| Compound | Symmetry | Theory | Result | experimental value |
|---|---|---|---|---|
| Co4Ni3Pt3 | Cmmm | PBEsol+DMFT | electronic heat capacity coefficient γ 180.0 mJ/(mol K²) | - |
| hexagonal Hf (hafnium metal) | P6₃/mmc, hexagonal | r²SCAN | energy above hull 55 meV/atom; cohesive energy 6.31 eV/atom; states at Fermi level 1.04 per eV per atom; unenhanced Sommerfeld coefficient 2.46 mJ/(mol K²); density 13.17 g/cm³; formation energy with spin-orbit coupling 0.054 eV/atom | Hf (hcp, P63/mmc): density = 13.3 g/cm³ (298 K); Hf (hexagonal, P63/mmc): cohesive energy = 6.44 eV per atom; Hf (phase not stated): Sommerfeld coefficient = 2.15 mJ/(mol K²) (normal state, high-purity sample, low-temperature calorimetry) |
| orthorhombic ZnScAlO₄ | Imma, orthorhombic | r²SCAN | vibrational entropy (50 K) 3.5 J/(mol K); vibrational entropy (100 K) 19.6 J/(mol K); vibrational entropy (200 K) 65.1 J/(mol K); vibrational entropy (298 K) 109.2 J/(mol K); vibrational entropy (600 K) 212.1 J/(mol K); vibrational entropy (1000 K) 296.1 J/(mol K) | - |
| monoclinic HfIn | C2/m, monoclinic | r²SCAN | energy above hull 53 meV/atom; cohesive energy 4.58 eV/atom; states at Fermi level 0.50 per eV per atom; unenhanced Sommerfeld coefficient 2.38 mJ/(mol K²); density 11.16 g/cm³; formation energy with spin-orbit coupling -0.207 eV/atom | - |
| triclinic Ir₃BSb | P1̄, triclinic | PET-MAD, harmonic, on a structure that the potential relaxed and DFT didn't | ratio of the lowest phonon gap's upper edge to its lower (1 if there is no gap) by a learned potential 1.05; zero-point energy by a learned potential 41.7 meV per atom; vibrational entropy at 298 K by a learned potential 154.5 J/(mol K) | - |
| cubic TiCu₅ | F4̄3m, cubic | r²SCAN | energy above hull 61 meV/atom; cohesive energy 4.04 eV/atom; states at Fermi level 0.84 per eV per atom; unenhanced Sommerfeld coefficient 11.94 mJ/(mol K²); density 8.10 g/cm³ | - |
| Ca2Zn3Al | Cm | r²SCAN | energy above hull 0.0 meV/atom; cohesive energy 2.36 eV/atom; states at Fermi level 0.38 per eV per atom; unenhanced Sommerfeld coefficient 5.40 mJ/(mol K²); density 3.97 g/cm³ | - |
| tetragonal PtPd₂Au | P4/mmm, tetragonal | PBEsol+DMFT | electronic heat capacity coefficient γ 12.832 mJ/(mol K²) | - |